Calculated properties

formula  space group  case  method  remark  formation energy [eV]
TaNiSi  Pnma, no. 62  neutral Ni-on-Ta antisite, vs. pure elements, 24 atoms/cell  r2SCAN-L  doubtful: it includes the strain energy of another functional's geometry  1.31
TaPd9Sb2  P4/mmm, no. 123  neutral Ta-on-Pd antisite (site 4 of 4), vs. pure elements, 24 atoms/cell  DFT-PBEsol  -  0.73
ordered In0.625Al0.375As  P222, no. 16  neutral Al-on-In antisite (site 4 of 4), vs. pure elements, 32 atoms/cell  DFT-HSE06  doubtful: it includes the strain energy of another functional's geometry  -0.42
LaNi3Cu2  P6/mmm, no. 191  neutral La interstitial, vs. pure elements, 36 atoms/cell  DFT-PBEsol  -  0.55
La6WO12  R-3, no. 148  neutral W vacancy, in the tungsten-rich limit  DFT-r2SCAN  -  15.07
CoNi2Cu  P4/mmm, no. 123  neutral Co vacancy, vs. pure elements, 32 atoms/cell  DFT-PBEsol  -  2.02
SrTiO3  P4mm, no. 99  neutral Ti vacancy, in the titanium-rich limit  DFT-r2SCAN  -  14.40
Ti2Pd2Ni2InAl  P-4m2, no. 115  neutral Pd vacancy, vs. pure elements, 32 atoms/cell  r2SCAN+rVV10  -  1.54